When Sc5Cu2Sb (I4/mcm) is calculated with r2SCAN, the plasma frequency is 1.92 eV, the rms Fermi velocity is 1.59 ×10⁵ m/s, the resistivity times mean free path is 23.7 ×10⁻¹⁶ Ω m², the lowest plasma frequency is 1.66 eV, the highest plasma frequency is 2.37 eV and the resistivity times mean free path along best axis is 17.2 ×10⁻¹⁶ Ω m².
We ran r2SCAN on K3Na2AlF9 (P-3m1) and found that its plasma frequency is 0.70 eV, its rms Fermi velocity is 1.00 ×10⁵ m/s, its resistivity times mean free path is 123 ×10⁻¹⁶ Ω m², its lowest plasma frequency is 0.02 eV, its highest plasma frequency is 0.85 eV and its resistivity times mean free path along best axis is 82.0 ×10⁻¹⁶ Ω m².
We ran r2SCAN on Sc12Co6Sn (Im-3) and found that its plasma frequency is 1.26 eV, its rms Fermi velocity is 1.74 ×10⁵ m/s, its resistivity times mean free path is 58.1 ×10⁻¹⁶ Ω m² and its spin polarisation of current is 11 %.
When Sr3Pd4In4 (Immm) is calculated with r2SCAN, the plasma frequency is 3.94 eV, the rms Fermi velocity is 5.97 ×10⁵ m/s, the resistivity times mean free path is 19.9 ×10⁻¹⁶ Ω m², the lowest plasma frequency is 3.32 eV, the highest plasma frequency is 4.46 eV and the resistivity times mean free path along best axis is 14.7 ×10⁻¹⁶ Ω m².
We ran r2SCAN on HfTa2N4 (Cmcm) and found that its plasma frequency is 3.46 eV, its rms Fermi velocity is 3.87 ×10⁵ m/s, its resistivity times mean free path is 17.7 ×10⁻¹⁶ Ω m², its lowest plasma frequency is 2.64 eV, its highest plasma frequency is 4.29 eV and its resistivity times mean free path along best axis is 13.5 ×10⁻¹⁶ Ω m².
When Mg5Ag3In (P63/mcm) is calculated with r2SCAN, the plasma frequency is 5.93 eV, the rms Fermi velocity is 10.3 ×10⁵ m/s, the resistivity times mean free path is 15.5 ×10⁻¹⁶ Ω m², the lowest plasma frequency is 5.80 eV, the highest plasma frequency is 6.19 eV and the resistivity times mean free path along best axis is 13.9 ×10⁻¹⁶ Ω m².
We ran r2SCAN on In9Ga2Bi (P4/mmm) and found that its plasma frequency is 7.60 eV, its rms Fermi velocity is 10.8 ×10⁵ m/s, its resistivity times mean free path is 10.1 ×10⁻¹⁶ Ω m², its lowest plasma frequency is 7.43 eV, its highest plasma frequency is 7.68 eV and its resistivity times mean free path along best axis is 9.68 ×10⁻¹⁶ Ω m².
We ran r2SCAN on Th2OsAg (P21/m) and found that its plasma frequency is 3.94 eV, its rms Fermi velocity is 4.95 ×10⁵ m/s, its resistivity times mean free path is 16.8 ×10⁻¹⁶ Ω m², its lowest plasma frequency is 3.64 eV, its highest plasma frequency is 4.14 eV and its resistivity times mean free path along best axis is 15.2 ×10⁻¹⁶ Ω m².
When HfCrAl5 (P4/mmm) is calculated with r2SCAN, the plasma frequency is 5.14 eV, the rms Fermi velocity is 6.91 ×10⁵ m/s, the resistivity times mean free path is 13.5 ×10⁻¹⁶ Ω m², the lowest plasma frequency is 4.99 eV, the highest plasma frequency is 5.44 eV and the resistivity times mean free path along best axis is 12.1 ×10⁻¹⁶ Ω m².
When CuAu12Zn3 (P4/mmm) is calculated with r2SCAN, the plasma frequency is 7.29 eV, the rms Fermi velocity is 10.7 ×10⁵ m/s, the resistivity times mean free path is 10.2 ×10⁻¹⁶ Ω m², the lowest plasma frequency is 7.27 eV, the highest plasma frequency is 7.30 eV and the resistivity times mean free path along best axis is 10.1 ×10⁻¹⁶ Ω m².
When Y4Pd3Ga (Pmm2) is calculated with r2SCAN, the plasma frequency is 3.22 eV, the rms Fermi velocity is 3.75 ×10⁵ m/s, the resistivity times mean free path is 19.7 ×10⁻¹⁶ Ω m², the lowest plasma frequency is 2.02 eV, the highest plasma frequency is 4.04 eV and the resistivity times mean free path along best axis is 12.2 ×10⁻¹⁶ Ω m².
We ran r2SCAN on La3HfN4 (Pmn21) and found that its plasma frequency is 1.37 eV, its rms Fermi velocity is 2.69 ×10⁵ m/s, its resistivity times mean free path is 71.8 ×10⁻¹⁶ Ω m², its lowest plasma frequency is 0.94 eV, its highest plasma frequency is 1.64 eV and its resistivity times mean free path along best axis is 53.4 ×10⁻¹⁶ Ω m².